With r2SCAN+rVV10, we obtain for Pb2MgZn7Sn2O8 (space group P1) a unit-cell volume of 308.4 Å³, a number of atoms in the cell of 20 and a volume per atom of 15.42 Å³.
With r2SCAN+SOC, we obtain for Si5C (space group Cm) a unit-cell volume of 201.2 Å³ and a number of atoms in the cell of 12.
Calculations on AlSiB6 (space group Cmmm) with PBE yield a unit-cell volume of 343.7 Å³ and a number of formula units Z of 4.
With MACE-MPA-0+D3(BJ) (machine-learned potential), we obtain for AgSbO2 (space group Pma2) a unit-cell volume (Z = 2) of 124.3 Å³.
With r2SCAN, we obtain for Ta12Ir3Rh (space group Fm-3) a unit-cell volume (Z = 4) of 1090 Å³ and a volume per atom of 17.02 Å³.
With HSEsol, we obtain for Ca3ZrSi2O9 (space group P21/c) a unit-cell volume (Z = 4) of 765.6 Å³.
With r2SCAN, we obtain for AgZn4Al5 (space group C2/m) a unit-cell volume of 312.2 Å³ and a number of formula units Z of 2.
Calculations on ScCuS2 (space group P3m1) with HSE06 yield a unit-cell volume of 73.64 Å³ and a number of formula units Z of 1.
Calculations on CsNa2FeAs2 (space group C2/m) with r2SCAN yield a unit-cell volume of 652.3 Å³ and a number of formula units Z of 4.
With PBE, we obtain for Th5GeS4 (space group I4/mmm) a unit-cell volume (20 atoms) of 487.2 Å³ and a volume per atom of 24.36 Å³.
With r2SCAN, we obtain for TiAg5Hg (space group P2/m) a unit-cell volume (70 atoms) of 1239 Å³ and a volume per atom of 17.70 Å³.
With r2SCAN, we obtain for TaInS2 (space group P-6m2) a unit-cell volume of 83.63 Å³ and a number of formula units Z of 1.
With HSE06, we obtain for Au2Te2S (space group C2/m) a unit-cell volume (20 atoms) of 597.8 Å³.
Calculations on GdFe3NiB4 (space group Pmn21) with r2SCAN yield a unit-cell volume of 181.3 Å³ and a number of atoms in the cell of 18.
Calculations on CdSnO3 (space group C2/m) with PBE yield a unit-cell volume (Z = 4) of 289.2 Å³.
With LDA, we obtain for PdNiGe2 (space group Pmc21) a unit-cell volume of 112.7 Å³ and a number of formula units Z of 2.
With r2SCAN, we obtain for YCo3B (space group Pm-3m) a unit-cell volume (Z = 1) of 61.95 Å³.
With r2SCAN+rVV10, we obtain for AgNiPS4 (space group Pna21) a unit-cell volume of 581.0 Å³ and a number of atoms in the cell of 28.
With PBEsol, we obtain for TaMo2 (space group P4/mmm) a unit-cell volume (6 atoms) of 95.91 Å³ and a volume per atom of 15.99 Å³.
With optPBE-vdW, we obtain for Co3Ga2 (space group P4/mmm) a unit-cell volume of 118.6 Å³ and a number of formula units Z of 2.
With PET-OMat-S (machine-learned potential), we obtain for Mn2AuAl (space group P4/mmm) a unit-cell volume of 60.15 Å³ and a number of formula units Z of 1.
With r2SCAN, we obtain for Ca2Zn3InAl4 (space group P-4m2) a unit-cell volume (10 atoms) of 202.3 Å³.
With PET-OMAD-S (machine-learned potential), we obtain for Si2GeAl (space group Cm) a unit-cell volume of 132.9 Å³, a number of atoms in the cell of 8 and a volume per atom of 16.62 Å³.
Calculations on Pa2Si (space group P6222) with r2SCAN yield a unit-cell volume (Z = 6) of 403.7 Å³.